YSc5InN7 (Cm), neutral Li in an interstitial position, 28-atom cell, from the pure elements by DFT-PBEsol => energy of formation 2.18 eV
Sr2Pd3AlSi4 (P-4m2), neutral Al interstitial, 30-atom cell, from the pure elements by SevenNet-l3i5 (machine-learned potential) (remark: doubtful: the cell, or its vacuum, may be too small for this result) => energy of formation 1.15 eV
GeV4Se8 (I-4m2), neutral Se vacancy, site 8i at 0.27 0 0.13, Se-rich by DFT (r2SCAN) => energy of formation 1.83 eV
VRhAs (Pnma), neutral Rh vacancy, Rh-rich by DFT (r2SCAN) => energy of formation 1.51 eV
Au7In6Sb2 (P-3m1), neutral In vacancy (site 3 of 3), 45-atom cell, from the pure elements by DFT-PBEsol => energy of formation 1.09 eV
Mg5P8 (C2/m), neutral P vacancy (site 3 of 3), 26-atom cell, P-rich by r²SCAN-L (remark: doubtful: it includes the strain energy of another functional's geometry) => energy of formation 1.59 eV
Zr2PdAu3 (P4mm), neutral Zr antisite on the Au site (next to 5 Au and 5 Zr), 24-atom cell, from the pure elements by r²SCAN-L (remark: doubtful: it includes the strain energy of another functional's geometry) => energy of formation 2.07 eV
BaAg2Sn3 (P6/mmm), neutral Ag vacancy, 36-atom cell, from the pure elements by MACE-MPA-0 (machine-learned potential) => energy of formation 0.13 eV